Within MACE-MPA-0 (machine-learned potential), tetragonal InGa₂AlP₄ in P4̄m2, tetragonal is found to have a unit cell volume of 177.8 Å³ and a number of formula units Z of 1.

Within r²SCAN+SOC, rhombohedral SrCu in R3̄m, rhombohedral is found to have a unit cell volume (hexagonal axes) of 373.8 Å³, a number of formula units Z of 6 and a volume per atom of 31.15 Å³.

trigonal Ga₅AlAs₃Sb₃ in P3m1, trigonal was studied in MACE-MPA-0 (machine-learned potential), where its unit cell volume equals 319.5 Å³ and its number of atoms in the cell equals 12.

Within r²SCAN+SOC, YNaSSe in Cmmm is found to have a unit cell volume of 383.4 Å³, a number of formula units Z of 4 and a volume per atom of 23.96 Å³.

VTaC2 in R-3m was studied in DFT-r2SCAN, where its unit cell volume (hexagonal axes) equals 121.3 Å³ and its number of formula units Z equals 3.

tetragonal La₂NiRh₄Sn₃ in P4̄m2, tetragonal was studied in DFT-r2SCAN, where its unit cell volume equals 207.4 Å³ and its number of atoms in the cell equals 10.

Within r²SCAN+rVV10, pyroxene-type BiGaO₃ is found to have a unit cell volume of 273.8 Å³ and a number of atoms in the cell of 20.

orthorhombic MnCoNi₂ in Pmmm, orthorhombic was studied in MEAM (force field), where its unit cell volume (Z = 1) equals 45.27 Å³ and its volume per atom equals 11.32 Å³.

rhombohedral ordered Mg₀.₅Zn₀.₅O in R3m, rhombohedral was studied in MACE-MPA-0 (machine-learned potential), where its unit cell volume (hexagonal axes) equals 295.8 Å³ and its number of atoms in the cell equals 24.

KMo3Se3 in P63/m was studied in DFT-r2SCAN, where its unit cell volume (14 atoms) equals 328.4 Å³.

ScNbInC in P-3m1 was studied in DFT-r2SCAN, where its unit cell volume equals 136.3 Å³ and its number of atoms in the cell equals 8.

post-perovskite manganese metagermanate was studied in DFT-PBEsol (remark: not the ground state), where its unit cell volume equals 193.0 Å³ and its number of formula units Z equals 4.

Within DFT-PBE, tetragonal ZrTi₂N₃ in I4/mmm, tetragonal is found to have a unit cell volume (12 atoms) of 127.0 Å³ and a volume per atom of 10.58 Å³.

Within DFT-r2SCAN, cubic ZrMnZn₄ in F4̄3m, cubic is found to have a unit cell volume of 362.4 Å³, a number of atoms in the cell of 24 and a volume per atom of 15.10 Å³.

Ba2La2HgZnTl2 in P-4m2 was studied in DFT-r2SCAN, where its unit cell volume equals 265.4 Å³ and its number of formula units Z equals 1.

Within DFT-PBEsol, HfZr2MoN4 in C2 is found to have a unit cell volume (Z = 4) of 359.6 Å³.